Simulation summary

PET-MAD-S 1.6 (machine-learned potential) gives GeSi4C (Cm, No. 8) a cell volume (Z = 2) of 200.4 Å³. BLYP gives Hf4AgN2S (P-6m2, No. 187) a cell volume of 128.0 Å³ and a number of formula units Z of 1. PBEsol gives YRhZnCd3 (R3m) a cell volume (hexagonal axes, 18 atoms) of 335.0 Å³. r2SCAN gives Sb4AlP2As3 (I-4m2, No. 119) a cell volume (Z = 2) of 562.9 Å³ and a volume per atom of 28.15 Å³. r2SCAN predicts that IrPd2NiSi4 (Pm) has a cell volume (Z = 1) of 112.0 Å³ and a volume per atom of 13.99 Å³. PBEsol gives ZrNb3CN3 (P3m1, No. 156) a cell volume of 86.95 Å³ and a number of atoms in the cell of 8. PBE predicts that RuFe4B2Si (I4/mcm, No. 140) has a cell volume (32 atoms) of 326.7 Å³ and a volume per atom of 10.21 Å³. PBEsol gives Na3Bi2 (C2/c, No. 15) a cell volume (Z = 4) of 596.5 Å³ and a volume per atom of 29.83 Å³. PBE gives Hf4Fe2B (Fd-3m) a cell volume (112 atoms) of 1868 Å³. PBEsol predicts that KCo2In9 (P6/mmm, No. 191) has a cell volume (Z = 1) of 273.8 Å³. r2SCAN gives CeMg2Rh3 (P-3m1, No. 164) a cell volume of 100.8 Å³ and a number of formula units Z of 1. optB88-vdW gives TaNbC (Fmmm) a cell volume (Z = 8) of 313.4 Å³ and a volume per atom of 13.06 Å³. PET-MAD-S 1.6 (machine-learned potential) predicts that Ti4SnC2Se (P-6m2, No. 187) has a cell volume of 114.0 Å³ and a number of atoms in the cell of 8. r2SCAN predicts that LaCoFeO6 (P312) has a cell volume of 106.9 Å³ and a number of formula units Z of 1. optB86b-vdW predicts that Au2TiAl (P4/mmm, No. 123) has a cell volume (4 atoms) of 65.93 Å³. SevenNet-0 (machine-learned potential) predicts that PbZn2O3 (Immm, No. 71) has a cell volume of 158.4 Å³, a number of formula units Z of 2 and a volume per atom of 13.20 Å³. r2SCAN gives YScIrCu (F-43m, No. 216) a cell volume (16 atoms) of 296.3 Å³. MS-PBEl gives NbVNi2 (Imma) a cell volume of 210.0 Å³ and a number of atoms in the cell of 16. r²SCAN+U+rVV10 predicts that K2FeCl6 (Fm-3m) has a cell volume of 876.6 Å³, a number of formula units Z of 4 and a volume per atom of 24.35 Å³. r²SCAN+rVV10 predicts that Ba10Ge7O3 (P-6m2, No. 187) has a cell volume of 604.4 Å³ and a number of formula units Z of 1. PBE predicts that Al4N3F3 (C2, No. 5) has a cell volume of 199.7 Å³ and a number of atoms in the cell of 20. r2SCAN predicts that YRh2P2 (P4/nmm) has a cell volume (10 atoms) of 158.9 Å³. r²SCAN+rVV10 predicts that CrCl2 (C2/m, No. 12) has a cell volume of 134.6 Å³, a number of atoms in the cell of 6 and a volume per atom of 22.43 Å³. revTPSS gives BaGe2Te3 (P-3m1, No. 164) a cell volume of 183.9 Å³ and a number of atoms in the cell of 6.